DFT results

compound  symmetry  case  functional  mean atomic volume [A^3/atom]
YMgAuZn  F-43m, #216  -  r²SCAN  20.0
Ba2AgGa7  P-4m2, #115  -  r²SCAN  22.6
Cd0.25Mg0.75GeAs2  I-42d  random alloy  r2SCAN+rVV10  24.5
RbInP2S7  C2, #5  -  r2SCAN+rVV10  25.1
In2CO  R-3m, #166  -  r²SCAN  14.8
Na2NiZnO4  P2/m  -2.4% uniaxial strain along [100]  HSE06  9.9
TaNbV2O6  R3, #146  -  r2SCAN+U  11.3
Ca2Zn4AlSn3  C222, #21  -  HSEsol  21.7
Ca2NiIrSn4  Amm2, #38  -  r²SCAN  21.9
InAl2PAs2  Imm2, #44  at 1 GPa  PBEsol  23.3
YbHgSn  P63mc, #186  -  r²SCAN  25.7
PrAuSn  P63/mmc, #194  -  r²SCAN  26.0